1. As1 P1 Si1 Zn1 (P3m1, trigonal): PBEsol+D3(BJ) volume of the unit cell 78.77 Å³, number of atoms in the cell 4, volume per atom 19.69 Å³
2. Zr5TiN6 (P63/mcm): DFT (r2SCAN) unit-cell volume (24 atoms) 279.8 Å³, volume per atom 11.66 Å³
3. C1 Cr1 Ta1 W1 (P3m1, trigonal): MACE-MPA-0 (machine-learned potential) unit cell volume 212.5 Å³, number of atoms in the cell 16
4. Br2 Rb1 Tl1 (P4/mmm, tetragonal): r2SCAN+rVV10 unit cell volume 128.3 Å³, number of atoms in the cell 4
5. Cd1 Mg1 O4 Zn2 (Amm2, orthorhombic): DFT (PBEsol) unit-cell volume 214.3 Å³, number of atoms in the cell 16, volume per atom 13.40 Å³
6. Ge1 Ir1 Mn1 Ti1 (F-43m, cubic): HISS volume of the unit cell 209.8 Å³, number of formula units Z 4, volume per atom 13.11 Å³
7. Ga2 La1 Zn4 (P2/m, monoclinic): DFT (r2SCAN) unit cell volume (7 atoms) 125.8 Å³
8. MgNiP2S6 (P21): r2SCAN+rVV10 cell volume 392.4 Å³, number of formula units Z 2, volume per atom 19.62 Å³
9. In4 S1 Se3 (R3m, rhombohedral): r2SCAN+rVV10 cell volume V (hexagonal axes) 686.9 Å³, number of formula units Z 3
10. Si2 Ta1 (Cmcm, orthorhombic): DFT (r2SCAN) volume of the unit cell (12 atoms) 179.0 Å³
11. GaAl2PN4 (I-42m): PET-MAD-S 1.6 (machine-learned potential) (remark: doubtful: it relaxed to a cell whose proportions differ from the given one's by over 8%) cell volume 167.8 Å³, number of formula units Z 2, volume per atom 10.49 Å³
12. Ga5 In7 O18 (Cm, monoclinic): DFT (r2SCAN) volume of the unit cell 756.6 Å³, number of atoms in the cell 60
13. Al1 Cu2 Ta1 (P63/mmc, hexagonal): DFT (r2SCAN) unit cell volume 112.6 Å³, number of formula units Z 2, volume per atom 14.07 Å³
14. Mo1 Se6 W1 (P4mm, tetragonal): DFT (PBEsol) unit cell volume 263.8 Å³, number of atoms in the cell 8
15. B1 Mn2 (I4/mcm, tetragonal): hybrid DFT (HSE06) volume of the conventional unit cell 100.2 Å³, number of formula units Z 4
16. La6 O12 Sb4 Se3 (Fd-3m, cubic): DFT (r2SCAN) volume of the unit cell 3714 Å³, number of atoms in the cell 200
17. Al3 Ru2 (I4/mmm, tetragonal): PET-MAD-S 1.6 (machine-learned potential) volume of the unit cell 135.7 Å³, number of atoms in the cell 10
18. Rb1 Sb1 (P212121, orthorhombic): DFT (r2SCAN) unit cell volume (16 atoms) 694.9 Å³
19. L12 Pd3Pt (Pm-3m, cubic): DFT (PBEsol) conventional cell volume (4 atoms) 58.78 Å³, volume per atom 14.69 Å³
20. Ba2CuUO6 (I4/m): DFT (r2SCAN) cell volume (Z = 2) 297.4 Å³
21. Cu10 Sn3 (P63/m, hexagonal): DFT (r2SCAN) volume of the unit cell 360.6 Å³, number of atoms in the cell 26
22. rock-salt CaTe: DFT (PBEsol) unit-cell volume (8 atoms) 250.0 Å³
23. Ca1 Cu1 F4 (P21/c, monoclinic): DFT (PBEsol) volume of the conventional unit cell (12 atoms) 163.5 Å³, volume per atom 13.63 Å³
24. C5 Ta2 Ti1 V2 (R3m, rhombohedral): SevenNet-l3i5 (machine-learned potential) unit cell volume (hexagonal axes) 305.3 Å³, number of formula units Z 3
25. Al1 Cu1 Ga4 Te8 (P-42m, tetragonal): DFT (r2SCAN) cell volume V 424.6 Å³, number of atoms in the cell 14
26. ZnSiP2 (Pna21): DFT (r2SCAN) cell volume (Z = 4) 303.2 Å³
27. NaAlS2 (R-3m): r2SCANh volume of the conventional unit cell (hexagonal axes, Z = 3) 213.7 Å³, volume per atom 17.81 Å³
28. Si6 Sn1 (R3m, rhombohedral): DFT (PBE) volume of the unit cell (hexagonal axes) 939.9 Å³, number of formula units Z 6
29. Ac6 O12 Pu1 (R-3, rhombohedral): DFT (r2SCAN) cell volume (hexagonal axes) 1039 Å³, number of atoms in the cell 57
30. Ge5 Si7 (P3m1, trigonal): DFT (PBEsol) cell volume V 254.4 Å³, number of formula units Z 1
31. Er4YAl15 (R-3m): DFT (r2SCAN) unit cell volume (hexagonal axes, Z = 3) 1129 Å³
32. CaLaZnCu (P3m1): r2SCAN+SOC cell volume V (4 atoms) 104.9 Å³